At the HSE06+D3 level, monoclinic Rb₄BiBr₃ (space group P2₁/m) shows a cell volume (16 atoms) of 643.0 Å³.
At the revM06 level, AgZnPO4 (space group I-4) shows a cell volume (Z = 2) of 199.8 Å³.
According to r2SCAN, Sc4InN5 (space group I4/m) has a cell volume (20 atoms) of 232.6 Å³ and a volume per atom of 11.63 Å³.
At the r2SCAN level, orthorhombic LaAuO₂ (space group Pnnm) shows a cell volume (Z = 2) of 136.3 Å³.
At the PBE level, cubic CoPt (space group Pm-3m) shows a cell volume of 27.60 Å³ and a number of formula units Z of 1.
At the r2SCAN level, tetragonal ScZrNi₂ (space group P4/mmm) shows a cell volume of 64.49 Å³ and a number of formula units Z of 1.
At the HISS level, cubic MnRh₂Al (space group Fm-3m) shows a cell volume of 219.2 Å³ and a number of atoms in the cell of 16.
According to rev-vdW-DF2, α-tin monoxide has a cell volume (Z = 2) of 71.65 Å³.
According to MACE-MPA-0 (machine-learned potential), trigonal AlGaSi₂O₆ (space group P31m) has a cell volume (10 atoms) of 116.2 Å³.
At the PET-OMAD-S+D3(BJ) (machine-learned potential) level, monoclinic SnSi₅C₆ (space group Cm) shows a cell volume (24 atoms) of 264.0 Å³.
At the r²SCAN+rVV10 level, tetragonal MgSi₂ (space group P4₂/mnm) shows a cell volume (Z = 2) of 145.4 Å³.
At the PBE level, rock-salt indium nitride (space group Fm-3m) shows a cell volume (Z = 4) of 104.4 Å³.
At the PBEsol level, BaAl4 (space group I4/mmm) shows a cell volume (Z = 2) of 230.6 Å³.
According to r2SCAN, orthorhombic Ca₂Ni₂Ag (space group Immm) has a cell volume of 195.4 Å³ and a number of formula units Z of 2.
According to MACE-MPA-0 (machine-learned potential), tetragonal nickel trialuminide (space group I4/mmm) has a cell volume (8 atoms) of 111.6 Å³ and a volume per atom of 13.95 Å³.
According to MACE-MPA-0 (machine-learned potential), Ti3Rh6In2Sn (space group Immm) has a cell volume of 380.2 Å³ and a number of formula units Z of 2.